Calculated properties

- CaY2O4 (space group Cmcm), interstitial H: HSE charge-state transition level (+/−) referenced to the VBM 3.95 eV, charge-state transition level (+/−) under the CBM 0.77 eV
- monoclinic zirconium dioxide (space group P2_1/c, monoclinic), F–N complex (FO–NO): HSE (remark: F_O–N_O(+5) may not be converged) charge-state transition level (5+/3+) referenced to the VBM 1.33 eV, charge-state transition level (5+/3+) under the CBM 3.88 eV
- MgHgCd2Se4 (space group I-42m), Se vacancy: HSE (remark: further charges may be stable) charge-state transition level (2+/0) referenced to the VBM 1.11 eV, charge-state transition level (2+/0) under the CBM 0.49 eV
- barium triselenide (space group P-42_1m, tetragonal), Cl substituting for Se (ClSe), Wyckoff 4e, x = 0.19, y = 0.69, z = 0.48: r2SCAN+rVV10 with HSE06 band edges charge-state transition level (0/−) referenced to the VBM 1.06 eV, charge-state transition level (0/−) under the CBM 0.85 eV
- BaMo4O8(PO4)2 (space group I-42m), interstitial Mo: HSE charge-state transition level (+/−) referenced to the VBM 1.67 eV, charge-state transition level (+/−) under the CBM 1.55 eV, charge-state transition level (−/2−) referenced to the VBM 2.92 eV, charge-state transition level (−/2−) under the CBM 0.30 eV
- Al7BN8 (space group Cm, monoclinic), N vacancy defect (VN), Wyckoff position 2a (0.42, 0, 0.67): HSE charge-state transition level (0/−) referenced to the VBM 4.42 eV, charge-state transition level (0/−) under the CBM 0.64 eV
- Bi3AcS6 (space group P2_1/m, monoclinic), Mn substituting for Bi (MnBi), Wyckoff 2e, x = 0.34, y = 0.25, z = 0.9: r2SCAN+rVV10 with HSE06 band edges (remark: further charges may be stable) charge-state transition level (3+/+) referenced to the VBM 0.17 eV, charge-state transition level (3+/+) under the CBM 1.87 eV, charge-state transition level (+/0) referenced to the VBM 0.46 eV, charge-state transition level (+/0) under the CBM 1.58 eV, charge-state transition level (0/−) referenced to the VBM 0.81 eV, charge-state transition level (0/−) under the CBM 1.23 eV
- orthorhombic CaZrO3 (space group Pnma), interstitial H: r2SCAN with HSE06 band edges charge-state transition level (+/−) referenced to the VBM 4.22 eV, charge-state transition level (+/−) under the CBM 1.42 eV
- Hf16.67Si16.67O66.67 glass, C interstitial defect (C(i)), site-averaged: HSE (remark: this method failed its lab check; a learned potential made the glass) charge-state transition level (3+/2+) referenced to the VBM 0.72 eV, charge-state transition level (3+/2+) under the CBM 5.22 eV, charge-state transition level (2+/+) referenced to the VBM 3.66 eV, charge-state transition level (2+/+) under the CBM 2.28 eV, charge-state transition level (+/0) referenced to the VBM 2.90 eV, charge-state transition level (+/0) under the CBM 3.04 eV
- BeZn4S5 (space group I-4m2, tetragonal), antisite S on the Zn sublattice (SZn), Wyckoff 4e, x = 0, y = 0, z = 0.41: HSE charge-state transition level (−/2−) referenced to the VBM 1.98 eV, charge-state transition level (−/2−) under the CBM 1.78 eV
- β-Ga2O3 (space group C2/m), Ti on Ga's site next to Zr on Ga's site: PBE0 charge-state transition level (2+/+) referenced to the VBM 3.53 eV
- CaAcAgTe3 (space group P21/m), Te vacancy, site 2e at 0.75 0.25 0.99: DD-RSH-CAM (remark: further charges may be stable) charge-state transition level (2+/+) referenced to the VBM 0.75 eV, charge-state transition level (2+/+) under the CBM 0.94 eV, charge-state transition level (+/0) referenced to the VBM 0.89 eV, charge-state transition level (+/0) under the CBM 0.80 eV